compound; space group; method; calculated optical band gap (G0W0-BSE) [eV]; G0W0-BSE energy of the first direct exciton [eV]; calculated excitonic binding energy entering the optical bandgap [eV]; observed
baddeleyite-type TiO2; P21/c; G0W0 with the Bethe-Salpeter equation (from r2SCAN); 3.53; 3.58; 0.36; TiO2 (phase not stated): band gap = 2.9 eV
orthorhombic GaLiO₂; No. 33; G0W0 with the Bethe-Salpeter equation (from r2SCAN); 5.72; 5.72; 0.48; band gap = 5.2 eV